Calculated properties

Ga₂MgSiN₄ in I-42m, Vac_Ga center; r²SCAN with HSE06 band edges; emission FWHM at 300 K for electron capture in charge state -2: 0.55 eV
InNbO4 in C2/m, Nb on In's site; r²SCAN with HSE06 band edges; emission FWHM at 300 K for hole capture in charge state +1: 0.55 eV
PdZnSr₂O₅ in Cmc2₁, N_O center, crystallographic site 4a located at 0, 0.27, 0.03; r²SCAN with HSE06 band edges; emission FWHM at 300 K for hole capture in charge state -1: 0.40 eV
BeTe in F-43m, O_Te center; r²SCAN with HSE06 band edges; emission FWHM at 300 K for electron capture in charge state -1: 0.36 eV
Sc₂La₂BaO₇ in P4₂/mnm, La_Sc center; r²SCAN with HSE06 band edges; emission FWHM at 300 K for electron capture in charge state +1: 0.67 eV
CoBO₃ in R-3c, N_O center; r²SCAN with HSE06 band edges; emission FWHM at 300 K for hole capture in charge state -1: 0.40 eV
Sc₄Ba₃O₉ in R-3m, Fe_Sc center, Wyckoff 6c, x = 0, y = 0, z = 0.28; r²SCAN with HSE06 band edges (remark: further charges may be stable); emission FWHM at 300 K for hole capture in charge state -1: 0.61 eV
β-Si₃N₄, P_N center, Wyckoff site 6h, x = 0.33, y = 0.3, z = 0.25; DD-RSH-CAM; emission FWHM at 300 K for electron capture in charge state +1: 0.71 eV
Ca₅SrO₆ in C2/m, Vac_O center, crystallographic position 8j, x/a = 0.24, y/b = 0.33, z/c = 0.75; r²SCAN with HSE06 band edges (remark: further charges may be stable); emission FWHM at 300 K for electron capture in charge state +2: 0.56 eV
Ba4PtTi2O10 in Cmce, La on Ba's site, site 8f at 0 0.03 0.36; r²SCAN with HSE06 band edges; emission FWHM at 300 K for hole capture in charge state -1: 0.66 eV
Al₂BeSiN₄ in I-42m, Vac_N center; r²SCAN with HSE06 band edges; emission FWHM at 300 K for electron capture in charge state +2: 0.71 eV
K₂GeF₆ in P-3m1, S_F center; r²SCAN with HSE06 band edges (remark: further charges may be stable); emission FWHM at 300 K for hole capture in charge state -1: 0.69 eV